Sr2Pd3PtSn4 in P-4m2 by r2SCAN → Sr-site V_zz 0.77 ×10²¹ V/m², electric field gradient asymmetry η at the strontium nucleus 0.73, unsigned quadrupole coupling constant (QCC) of Sr 5.64 MHz, highest Sr NQR frequency 0.898 MHz
Ti2Ni2IrCuAl2 in P-4m2, #115 by r2SCAN → Ti-site V_zz 2.17 ×10²¹ V/m², electric field gradient asymmetry η at the titanium nucleus 0.93, unsigned quadrupole coupling constant (QCC) of Ti 13.0 MHz, highest Ti NQR frequency 2.52 MHz, Cu-site V_zz -0.16 ×10²¹ V/m², electric field gradient asymmetry η at the copper nucleus 0.09
CsFe2GeI8 in P1, #1 by r2SCAN+U+rVV10 → Cs-site V_zz -5.36 ×10²¹ V/m², electric field gradient asymmetry η at the cesium nucleus 0.78, unsigned quadrupole coupling constant (QCC) of Cs 0.444 MHz, highest Cs NQR frequency 0.089 MHz, Ge-site V_zz -1.67 ×10²¹ V/m², electric field gradient asymmetry η at the germanium nucleus 0.93
La6RuGa3 in P21/c by r2SCAN → Ru-site V_zz -11.0 ×10²¹ V/m², electric field gradient asymmetry η at the ruthenium nucleus 0.10, unsigned quadrupole coupling constant (QCC) of Ru 123 MHz, highest Ru NQR frequency 36.8 MHz
C6H7BrN2O2 in Fdd2, #43 by r2SCAN+rVV10 → Br-site V_zz -5.29 ×10²¹ V/m², electric field gradient asymmetry η at the bromine nucleus 0.18, unsigned quadrupole coupling constant (QCC) of Br 39.5 MHz, highest Br NQR frequency 19.9 MHz
K2PuSnS4 in P2/m, #10 by r2SCAN+rVV10 → Sn-site V_zz 0.95 ×10²¹ V/m², electric field gradient asymmetry η at the tin nucleus 0.94
Ca7Pd2Au2 in Imm2 by r2SCAN → Pd-site V_zz -4.16 ×10²¹ V/m², electric field gradient asymmetry η at the palladium nucleus 0.68, unsigned quadrupole coupling constant (QCC) of Pd 66.5 MHz, highest Pd NQR frequency 18.5 MHz
Ba2AgIn3Al4 in P-4m2, #115 by r2SCAN → Ba-site V_zz -3.14 ×10²¹ V/m², electric field gradient asymmetry η at the barium nucleus 0.85, unsigned quadrupole coupling constant (QCC) of Ba 17.9 MHz, highest Ba NQR frequency 9.97 MHz, Ag-site V_zz -4.22 ×10²¹ V/m², electric field gradient asymmetry η at the silver nucleus 0.00
MgHfZr in I4mm, #107 by r2SCAN → Mg-site V_zz -1.67 ×10²¹ V/m², electric field gradient asymmetry η at the magnesium nucleus 0.00, unsigned quadrupole coupling constant (QCC) of Mg 8.05 MHz, highest Mg NQR frequency 2.41 MHz, Hf-site V_zz -1.12 ×10²¹ V/m², electric field gradient asymmetry η at the hafnium nucleus 0.00
AgCoAsO4 in I-4, #82 by r2SCAN+U → As-site V_zz 0.113 ×10²¹ V/m², electric field gradient asymmetry η at the arsenic nucleus 0.00, unsigned quadrupole coupling constant (QCC) of As 0.850 MHz, highest As NQR frequency 0.425 MHz, O-site V_zz 11.9 ×10²¹ V/m², electric field gradient asymmetry η at the oxygen nucleus 0.49
BaGdCuSe2S in Cmcm, #63 by r2SCAN+rVV10 → Se-site V_zz 9.61 ×10²¹ V/m², electric field gradient asymmetry η at the selenium nucleus 0.15, S-site V_zz 5.33 ×10²¹ V/m², electric field gradient asymmetry η at the sulfur nucleus 0.74, unsigned quadrupole coupling constant (QCC) of S 8.94 MHz, highest S NQR frequency 4.86 MHz
CaBi2IrO8 in Cmmm, #65 by r2SCAN → Ca-site V_zz 4.90 ×10²¹ V/m², electric field gradient asymmetry η at the calcium nucleus 0.58, unsigned quadrupole coupling constant (QCC) of Ca 4.83 MHz, highest Ca NQR frequency 0.999 MHz, Bi-site V_zz 18.8 ×10²¹ V/m², electric field gradient asymmetry η at the bismuth nucleus 0.25
cubic SrSnO3 in Pm-3m by r2SCAN → Sr-site V_zz 0.00 ×10²¹ V/m², Sn-site V_zz 0.00 ×10²¹ V/m², O-site V_zz 8.82 ×10²¹ V/m², electric field gradient asymmetry η at the oxygen nucleus 0.00, unsigned quadrupole coupling constant (QCC) of O 5.46 MHz, highest O NQR frequency 1.64 MHz
Rb3AlS3 in C2/m, #12 by r2SCAN+rVV10 → Al-site V_zz 2.03 ×10²¹ V/m², electric field gradient asymmetry η at the aluminum nucleus 0.55, unsigned quadrupole coupling constant (QCC) of Al 7.19 MHz, highest Al NQR frequency 2.05 MHz
La8P3Se4F in R-3m, #166 by r2SCAN+rVV10 → P-site V_zz -0.60 ×10²¹ V/m², electric field gradient asymmetry η at the phosphorus nucleus 0.66, F-site V_zz 0.09 ×10²¹ V/m², electric field gradient asymmetry η at the fluorine nucleus 0.00
Rb2SnIBr5 in I4mm, #107 by r2SCAN+rVV10 → I-site V_zz 55.1 ×10²¹ V/m², electric field gradient asymmetry η at the iodine nucleus 0.00, unsigned quadrupole coupling constant (QCC) of I 917 MHz, highest I NQR frequency 275 MHz